Computed values

When Y$_{3}$FeIn$_{2}$Al$_{3}$ (P$\bar{6}$2m, No. 189) is calculated with DFT (r2SCAN), the nearest neighbours (Fe–Al) is 2.72 Å, the nearest neighbours (In–Al) is 2.87 Å and the nearest neighbours (Y–Fe) is 2.89 Å.

When Sb$_{10}$S$_{3}$ (R$\bar{3}$m, No. 166) is calculated with r2SCAN+rVV10, the nearest neighbours (Sb–S) is 2.74 Å and the nearest neighbours (Sb–Sb) is 2.88 Å.

When RbOH·3H$_{2}$O (P2$_{1}$/c, No. 14) is calculated with r2SCAN+rVV10, the nearest neighbours (O–H) is 0.97 Å and the nearest neighbours (Rb–O) is 2.85 Å.

When Cs$_{3}$Ca$_{2}$PbI$_{9}$ (P$\bar{3}$m1, No. 164) is calculated with r2SCAN+rVV10, the nearest neighbours (Ca–I) is 3.05 Å, the nearest neighbours (Pb–I) is 3.14 Å and the nearest neighbours (Cs–I) is 4.35 Å.

We ran DFT (r2SCAN) on SrMg$_{2}$In$_{9}$ (P4/mmm, No. 123) and found that its nearest neighbours (In–In) is 3.20 Å, its nearest neighbours (Mg–In) is 3.20 Å and its nearest neighbours (Sr–In) is 3.32 Å.

When CsMgAsO4 (R-3) is calculated with DFT (r2SCAN), the nearest neighbours (As–O) is 1.67 Å, the nearest neighbours (Mg–O) is 2.08 Å and the nearest neighbours (Cs–O) is 2.98 Å.

When Ni2RuAl3 (P4/mmm) is calculated with DFT (r2SCAN), the nearest neighbours (Ni–Al) is 2.49 Å and the nearest neighbours (Ru–Al) is 2.53 Å.

When ZnGeAsP (Cc, No. 9) is calculated with DFT (r2SCAN), the nearest neighbours (Ge–P) is 2.34 Å, the nearest neighbours (Zn–P) is 2.36 Å and the nearest neighbours (Ge–As) is 2.43 Å.